Compound; Symmetry; Method; Result
Pb2AgCl6; #136; r2SCAN+rVV10; "unscreened plasma energy of free electrons 1.52 eV; least unscreened plasma energy over polarisations 0.47 eV; lowest plasmon 1.25 eV; width of clear window above plasmon 0.68 eV; sunlight absorbed by an opaque piece 81 %; daylight through a 10 nm film 89 %"
In2Sb2Al3As7; #160; DFT-r2SCAN; "density 4.646 g/cm³; mean distance to the nearest neighbour 2.545 Å; lattice constant a 4.117 Å; lattice constant c 78.79 Å; mean distance from the Sb site to its 4 nearest neighbours 2.866 Å"
SnY2Te; #166; r2SCAN+rVV10; "states at the Fermi level per eV per atom of its element (Y 4d) 0.20; states at the Fermi level per eV per atom of its element (Sn 5s) 0.001; states at the Fermi level per eV per atom of its element (Sn 5p) 0.17; states at the Fermi level per eV per atom of its element (Te 5s) 0.001; states at the Fermi level per eV per atom of its element (Te 5p) 0.053"
AgBa2As; #166; DFT-HSE06; calculated smallest direct gap 1.226 eV